LiHF2 (space group #166) was studied in r²SCAN, where its rms atomic displacement of lithium per Cartesian direction at 298 K equals 0.136 Å, its rms atomic displacement of hydrogen per Cartesian direction at 298 K equals 0.154 Å and its rms atomic displacement of fluorine per Cartesian direction at 298 K equals 0.126 Å.
Within r²SCAN, Ti3Ta2Nb2 (space group #12) is found to have an interband ε2 at 0.5 eV of 105, an interband ε2 at 0.75 eV of 60, an interband ε2 at 1 eV of 39, an interband ε2 at 1.25 eV of 31, an interband ε2 at 1.5 eV of 18 and an interband ε2 at 2 eV of 11.
Within r2SCAN+U, NaCo2Mo2O10H3 (space group #12) is found to have a main component Vzz of the EFG tensor at Na of 0.85 ×10²¹ V/m², a Na quadrupolar asymmetry parameter ηQ of 0.53, a Na NQCC (absolute value) of 2.13 MHz, a highest Na NQR frequency of 1.11 MHz, a main component Vzz of the EFG tensor at Co of 9.86 ×10²¹ V/m² and a Co quadrupolar asymmetry parameter ηQ of 0.37.
Within r²SCAN, Ga5Bi (space group #65) is found to have an absorption cross section per unit volume of a small sphere in water from 400 to 700 nm of 5.5 μm²/μm³ and an absorption cross section per unit volume of a small sphere in water from 700 to 1350 nm of 1.1 μm²/μm³.
Within r2SCAN+rVV10 shifted to the HSE06 gap, ScH2Br (space group #166) is found to have an ordinary index no at 589 nm (E ⊥ c) of 2.39 and a real part of the refractive index for E ∥ c at 589 nm of 2.50.
Cu3Sn(PO4)4 (space group #6) was studied in r²SCAN, where its convex hull distance ΔE_hull equals 80 meV atom⁻¹, its E_coh per atom equals 4.84 eV/atom, its mass per unit volume equals 3.84 g/cm3 and its ΔEf with SOC equals -1.756 eV/atom.
Within r²SCAN, the (10-13) surface of MgO (space group P63/mmc) is found to have a surface energy γ of 1.87 J/m2. When MgO (Fm-3m) is measured, the surface energy is 1.2 J/m² (experimental).
Within r2SCAN with HSE06 band edges, O replacing Bi in Mg3BiN (space group #221) is found to have a no. of unpaired electrons for defect charge +1 of 0.00 and a no. of unpaired electrons for defect charge 0 of 1.